| Crystal | Symmetry | Functional | Volume of the conventional unit cell (hexagonal axes, 21 atoms) [Å³] | Volume per atom [Å³] |
|---|---|---|---|---|
| rhombohedral Al4TiIr2 | R-3m | r2SCAN | 322.1 | 15.34 |